Crystal & Symmetry & System & Method & Remark & Substitutional energy [eV] \\
\hline
CaCuO2 & P4/mmm & Si substituting for Cu, 1 in 8 & MS-PBEl & doubtful: it includes the strain energy of another functional's geometry & -4.52 \\